Crystal & Symmetry & Theory & Remark & Result \\
\hline
cubic zirconia & - & r2SCAN & - & volume of the conventional unit cell (12 atoms) 131.9 Å³ \\
PrPd4Zn2 & I4/mmm & r2SCAN & - & unit cell volume 238.0 Å³; number of atoms in the cell 14; volume per atom 17.00 Å³ \\
Cs2Ba(O2)2 & I-42d & r2SCAN & - & unit-cell volume (28 atoms) 641.5 Å³ \\
MgHg2Zn2Te5 & R3m & r2SCAN+D3(BJ) & - & unit cell volume (hexagonal axes) 951.0 Å³; number of formula units Z 3 \\
GdNb2Fe10 & Immm & PBE+U & - & conventional cell volume (26 atoms) 359.1 Å³; volume per atom 13.81 Å³ \\
PbTi8O3(CO3)15 & P1 & r2SCANh & - & cell volume V (Z = 1) 870.5 Å³ \\
B2NAs & P-3m1 & GFN1-xTB (tight binding) & doubtful: it relaxed to a cell whose proportions differ from the given one's by over 8% & unit cell volume (8 atoms) 84.81 Å³ \\
Pb2CdO2Cl2 & C2/m & r2SCAN+rVV10 & - & volume of the conventional unit cell 300.6 Å³; number of formula units Z 2 \\
RhCuAl3 & P-3m1 & PBE & - & cell volume V 154.1 Å³; number of formula units Z 2; volume per atom 15.41 Å³ \\
KLiTa2S6 & R3 & PBEsol & - & volume of the unit cell (hexagonal axes) 618.2 Å³; number of formula units Z 3; volume per atom 20.61 Å³ \\
AlHfMo3O8 & P6_3mc & r2SCAN+U & - & volume of the unit cell 311.7 Å³; number of atoms in the cell 26 \\
TaSiTe & P4/nmm & r2SCAN & - & volume of the unit cell 129.9 Å³; number of atoms in the cell 6 \\
MnNi4Co5 & P3m1 & PET-OMat-S (machine-learned potential) & - & unit cell volume (Z = 1) 107.9 Å³ \\
AlB3N4 & Pm & r2SCAN+rVV10 & - & cell volume V (8 atoms) 60.38 Å³ \\
Ba5Mg & P-62m & r2SCAN+SOC & - & unit cell volume 328.8 Å³; number of formula units Z 1 \\
Zr2RuIn & P4/mmm & TM & - & unit-cell volume (Z = 1) 78.45 Å³; volume per atom 19.61 Å³ \\
Tl4VSnF12 & P-3m1 & MACE-MPA-0 (machine-learned potential) & - & unit cell volume (18 atoms) 323.2 Å³ \\
NaAlGe3O8 & Cm & r2SCAN & - & unit-cell volume 265.7 Å³; number of atoms in the cell 26 \\
CrB-type calcium monosilicide & - & r2SCAN+rVV10 & - & unit cell volume 188.0 Å³; number of formula units Z 4; volume per atom 23.50 Å³ \\
tin ditelluride & R-3m & rVV10 & - & volume of the unit cell (hexagonal axes) 297.5 Å³; number of formula units Z 3; volume per atom 33.05 Å³ \\
MgNiCuSn & F-43m & HSE06 & - & cell volume V 241.4 Å³; number of formula units Z 4 \\
RuNiPtGa & F-43m & SOGGA & - & unit cell volume 212.0 Å³; number of atoms in the cell 16 \\
LaNiAs & P6_3/mmc & SevenNet-0 (machine-learned potential) & - & conventional cell volume 125.1 Å³; number of atoms in the cell 6; volume per atom 20.84 Å³ \\
Sr3Ga2N4 & Pnnm & r2SCAN & - & unit cell volume 288.9 Å³; number of formula units Z 2 \\
Ni5Cu & P4/mmm & EAM (force field) & - & conventional cell volume (6 atoms) 66.28 Å³ \\
Sr3Al10Si2 & C2/m & r2SCAN & - & unit cell volume 647.1 Å³; number of formula units Z 2 \\
NbPdPt2 & Pmmn & r2SCAN & - & unit cell volume (8 atoms) 123.9 Å³ \\
MgZr3H8 & Pm-3m & r2SCAN & - & unit cell volume (Z = 1) 107.8 Å³ \\
LiTlZrF6 & P312 & PBEsol & - & unit cell volume 153.4 Å³; number of formula units Z 1 \\
Heusler CrFe2Ga & - & PBEsol & - & unit-cell volume (Z = 4) 176.6 Å³ \\
La3Cu2Li4 & C2/m & HSE06 & - & conventional cell volume 452.0 Å³; number of formula units Z 2 \\
Hg3Cd3SSe5 & P3m1 & Stillinger-Weber (force field) & - & volume of the conventional unit cell 328.5 Å³; number of atoms in the cell 12; volume per atom 27.37 Å³ \\